DFT results

Calculations on ScAs in #194 with r²SCAN yield a crystal density of 4.71 g/cc, a cohesive energy of 4.96 eV atom⁻¹ and an electronic density of states at the Fermi level N(E_F) of 0.117 per eV per atom. When ScAs (Fm-3m) is measured, the cohesive energy is 945 kJ/mol (heats of formation).
With r²SCAN, we obtain for ordered LaW₂Si₀.₅Ge₁.₅C in #107 (under uniaxial strain of -1.6% in the [110] direction) (remark: without LO-TO splitting) a highest optical phonon frequency at Γ of 789 cm^-1.